Simulation summary

We ran r2SCAN on Ca8Zn2Ga (No. 12) and found that its energy above hull is 27 meV/atom, its cohesive energy is 2.22 eV/atom, its states at Fermi level is 0.59 per eV per atom, its unenhanced Sommerfeld coefficient is 15.3 mJ/(mol K²) and its density is 2.48 g/cm³.
We ran r2SCAN on bilayer iridate Sr3Ir2O7 (No. 139) and found that its energy above hull is 66 meV/atom, its cohesive energy is 5.28 eV/atom, its states at Fermi level is 0.35 per eV per atom, its unenhanced Sommerfeld coefficient is 10.0 mJ/(mol K²), its density is 7.94 g/cm³ and its formation energy with spin-orbit coupling is -2.018 eV/atom.
We ran r2SCAN on MoNi9Si2 (P4/mmm) and found that its energy above hull is 50 meV/atom, its cohesive energy is 5.00 eV/atom, its states at Fermi level is 0.70 per eV per atom, its unenhanced Sommerfeld coefficient is 19.9 mJ/(mol K²) and its density is 8.70 g/cm³.
We ran r2SCAN on Eu3Ni6Si2 (No. 229) and found that its energy above hull is 57 meV/atom, its cohesive energy is 4.37 eV/atom, its states at Fermi level is 0.63 per eV per atom, its unenhanced Sommerfeld coefficient is 16.2 mJ/(mol K²) and its density is 8.30 g/cm³.
When YRh2P2 (P4/nmm) is calculated with r2SCAN, the energy above hull is 65 meV/atom, the cohesive energy is 5.54 eV/atom, the states at Fermi level is 0.43 per eV per atom, the unenhanced Sommerfeld coefficient is 5.10 mJ/(mol K²) and the density is 7.45 g/cm³.
When Eu2SiTe2S2 (No. 11) is calculated with r2SCAN+rVV10, the energy above hull is 0.0 meV/atom, the cohesive energy is 4.46 eV/atom, the states at Fermi level is 0.14 per eV per atom, the unenhanced Sommerfeld coefficient is 2.24 mJ/(mol K²), the density is 5.76 g/cm³ and the formation energy with spin-orbit coupling is -1.482 eV/atom.
We ran r2SCAN on La2Co2Ge2C (C2/m) and found that its energy above hull is 0.0 meV/atom, its cohesive energy is 5.24 eV/atom, its states at Fermi level is 0.48 per eV per atom, its unenhanced Sommerfeld coefficient is 7.98 mJ/(mol K²) and its density is 7.12 g/cm³.
We ran r2SCAN+U+rVV10 on Rb3GaCr2Cl9 (No. 164) and found that its energy above hull is 55 meV/atom, its states at Fermi level is 0.10 per eV per atom, its unenhanced Sommerfeld coefficient is 3.6 mJ/(mol K²) and its density is 3.34 g/cm³.